Computed values

NdKTe$_{2}$ [R$\bar{3}$m] was studied in HSE06, where its thermopower S (undoped, T = 900 K) equals -174 μV/K. Au$_{2}$CaO$_{4}$ [I4$_{1}$/a] was studied in r2SCAN+SOC, where its thermopower S (undoped, T = 900 K) equals -470 μV/K.